DFT results

Zn2AgZr3 (P4/mmm) by DFT-r2SCAN → distance between the nearest zirconium and zinc atoms 2.86 Å, distance between the nearest zirconium and silver atoms 2.99 Å
Al6Ru5Ge (Immm) by DFT-r2SCAN → distance between the nearest ruthenium and aluminum atoms 2.50 Å, distance between the nearest aluminum and germanium atoms 2.73 Å
PdZn5 (Cmmm) by DFT-r2SCAN → distance between the nearest palladium and zinc atoms 2.68 Å, NN Zn–Zn separation 2.68 Å
Be2Cr Laves phase by DFT-r2SCAN → NN Be–Be separation 2.13 Å, distance between the nearest chromium and beryllium atoms 2.52 Å
Nb9Te8 (P1) by DFT-r2SCAN → NN Nb–Nb separation 2.66 Å, distance between the nearest niobium and tellurium atoms 2.76 Å
Cd4TeSeS2 (I-42m) by r2SCAN+rVV10 → distance between the nearest cadmium and sulfur atoms 2.56 Å, distance between the nearest cadmium and selenium atoms 2.63 Å, distance between the nearest cadmium and tellurium atoms 2.78 Å
Na2C3O2 (C2/c) by DFT-r2SCAN → NN C–C separation 1.24 Å, distance between the nearest carbon and oxygen atoms 1.26 Å, distance between the nearest sodium and oxygen atoms 2.33 Å
Al3Cr4Nb2C3 (C2/c) by DFT-r2SCAN → distance between the nearest chromium and carbon atoms 1.95 Å, distance between the nearest niobium and carbon atoms 2.21 Å, NN Al–Al separation 2.57 Å